orthorhombic lanthanum indium oxide (#62) by HSE → unit cell volume 279.8 Å³, number of atoms in the cell 20